| crystal | symmetry | theory | result |
|---|---|---|---|
| ScInN<sub>2</sub> | R-3m | DFT-PBE | volume of the unit cell (hexagonal axes) 148.0 Å³; number of formula units Z 3 |
| CsRbSn2P2 | P21/m | DFT-r2SCAN | volume of the unit cell 415.7 Å³; number of formula units Z 2 |
| 2H-WS<sub>2</sub> | P6<sub>3</sub>/mmc | r2SCAN+rVV10 | volume of the unit cell (Z = 2) 108.7 Å³ |
| MgNb<sub>2</sub>Ti | P4/mmm | MACE-MPA-0 (machine-learned potential) | volume of the unit cell 73.62 Å³; number of formula units Z 1 |
| Ba<sub>4</sub>OCl<sub>6</sub> | P6<sub>3</sub>mc | DFT-r2SCAN | volume of the unit cell (22 atoms) 660.2 Å³ |
| KCuVO<sub>4</sub> | C2/c | DFT-r2SCAN | volume of the unit cell (Z = 4) 425.3 Å³ |
| Pd<sub>8</sub>Au<sub>2</sub>AlIn | P-1 | MACE-MPA-0 (machine-learned potential) | volume of the unit cell 192.4 Å³; number of formula units Z 1 |
| Zr2AlSi2 | Immm | PET-OMAD-S (machine-learned potential) | volume of the unit cell 168.8 Å³; number of formula units Z 2 |
| RbAu | Fm-3m | LC-ωPBE | volume of the unit cell 356.7 Å³; number of formula units Z 4 |
| Nd<sub>2</sub>NiO<sub>4</sub> | P4<sub>2</sub>/ncm | DFT-r2SCAN | volume of the unit cell (Z = 4) 365.7 Å³ |
| WSn<sub>2</sub> | P6<sub>2</sub>22 | DFT-PBE | volume of the unit cell 179.5 Å³; number of formula units Z 3; volume per atom 19.94 Å³ |
| GeBrI | P3m1 | rev-vdW-DF2 | volume of the unit cell (Z = 1) 97.17 Å³; volume per atom 32.39 Å³ |
| CoAgAl<sub>2</sub> | P4/mmm | DFT-r2SCAN | volume of the unit cell 55.12 Å³; number of formula units Z 1; volume per atom 13.78 Å³ |
| Sr<sub>3</sub>NiN<sub>3</sub> | Cmcm | MACE-MPA-0 (machine-learned potential) | volume of the unit cell 500.7 Å³; number of atoms in the cell 28 |
| LaIrGe<sub>3</sub> | I4mm | DFT-r2SCAN | volume of the unit cell 199.9 Å³; number of atoms in the cell 10; volume per atom 19.99 Å³ |
| SiSn | I-4m2 | DFT-PBE | volume of the unit cell 87.80 Å³; number of formula units Z 2; volume per atom 21.95 Å³ |
| LaScZn<sub>2</sub> | P4/mmm | DFT-PBEsol | volume of the unit cell 84.98 Å³; number of formula units Z 1 |
| Bi<sub>5</sub>SbTe<sub>5</sub>Se | P3m1 | PBE+D3(BJ) | volume of the unit cell (Z = 1) 389.1 Å³ |
| TiWGe<sub>2</sub>Si<sub>2</sub> | F222 | HISS | volume of the unit cell (Z = 4) 343.1 Å³ |
| WF<sub>3</sub> | C2/m | HSE06+D3 | volume of the unit cell (Z = 4) 211.8 Å³ |
| PbHgTe<sub>2</sub> | P3m1 | r2SCAN+rVV10 | volume of the unit cell (Z = 1) 160.5 Å³; volume per atom 40.13 Å³ |
| (NO)(B2F7) | P1 | r2SCAN+rVV10 | volume of the unit cell (11 atoms) 131.9 Å³ |
| Ni<sub>2</sub>Zn<sub>2</sub>Ge | P-3m1 | DFT-PBEsol | volume of the unit cell 66.59 Å³; number of formula units Z 1 |
| Mo<sub>5</sub>Ge<sub>3</sub> | I4/mcm | DFT-PBEsol | volume of the unit cell (Z = 4) 473.3 Å³; volume per atom 14.79 Å³ |
| La<sub>2</sub>ScAl<sub>3</sub>O<sub>9</sub> | Cmmm | DFT-PBE | volume of the unit cell 318.5 Å³; number of formula units Z 2; volume per atom 10.62 Å³ |
| CsAgC2 | P42/mmc | DFT-r2SCAN | volume of the unit cell 242.1 Å³; number of atoms in the cell 8 |
| LaAgSe<sub>2</sub> | P-42<sub>1</sub>m | r2SCAN+rVV10 | volume of the unit cell 220.2 Å³; number of atoms in the cell 8 |
| Al<sub>5</sub>S<sub>6</sub> | C2/m | PET-OMat-S (machine-learned potential) | volume of the unit cell (22 atoms) 391.5 Å³ |
| V<sub>2</sub>IrC | R3m | DFT-PBEsol | volume of the unit cell (hexagonal axes) 134.4 Å³; number of atoms in the cell 12; volume per atom 11.20 Å³ |
| BaSrHf2O6 | P4/mmm, tetragonal | CHGNet 0.3.0 (machine-learned potential) | volume of the unit cell 145.5 Å³; number of atoms in the cell 10 |
| Rb<sub>4</sub>HfSe<sub>4</sub> | P4<sub>2</sub>/nmc | r2SCAN+rVV10 | volume of the unit cell 677.3 Å³; number of atoms in the cell 18 |
| Hf<sub>2</sub>TiC<sub>3</sub> | I4/mmm | DFT-PBEsol | volume of the unit cell 138.3 Å³; number of formula units Z 2; volume per atom 11.52 Å³ |